{"compound": "TeS₀.₂₅O₁.₇₅", "space_group": "P4₁2₁2", "system": "random solid solution", "method": "DFT-HSE06", "calculated band gap with spin-orbit coupling [eV]": 2.98}
{"compound": "Pt₆FeTa", "space_group": "P4/mmm", "method": "DFT-r2SCAN", "calculated band gap with spin-orbit coupling [eV]": 0.00}